First-principles data

wolframite-type scandium tantalate (space group No. 13) was studied in DFT (PBE), where its cell volume (12 atoms) equals 143.6 Å³ and its volume per atom equals 11.97 Å³.
Within PET-MAD-S 1.6 (machine-learned potential), TaWRu3Co3 (space group P4mm) is found to have a conventional cell volume of 103.9 Å³ and a number of atoms in the cell of 8.